First-principles data

r²SCAN+rVV10 run on ordered Rb0.5K0.5Cl (R-3m) finished: electron mass m* in the basal (ab) plane = 0.44 m₀, electron effective mass along c = 0.45 m₀
r²SCAN+rVV10 run on C14H10Cl4 (P21) finished: electron effective mass along c = 2.6 m₀, electron effective mass along the b axis = 6.0 m₀, effective electron mass along a* = 26 m₀
r2SCAN run on Rb3Sc2F9 (R-3c) finished: electron effective mass along c = 1.8 m₀
r²SCAN+rVV10 run on C17H14O5S (P-1) finished: conduction-band effective mass at 2° from [1−10] = 1.8 m₀, conduction-band effective mass at 3° from [110] = 4.8 m₀
r²SCAN+rVV10 run on Cs3PmBi2Te6 (C2/m) finished: conduction-band effective mass at 2° from the a axis = 0.32 m₀, electron effective mass along the b axis = 0.38 m₀, effective mass of electrons at an angle of 2° to the normal of the ab plane = 4.4 m₀
r2SCAN run on Gd2OSe2 (Pnma) finished: electron effective mass along the b axis = 0.32 m₀, electron effective mass along c = 0.86 m₀
r2SCAN run on YNbNi2Sn2 (Pmn21) finished: electron effective mass along c = 0.46 m₀, electron effective mass along the a axis = 0.79 m₀, electron effective mass along the b axis = 1.6 m₀
r2SCAN run on Na2SiAs2 (Ibam) finished: electron effective mass along the a axis = 0.54 m₀, electron effective mass along the b axis = 0.65 m₀, electron effective mass along c = 1.2 m₀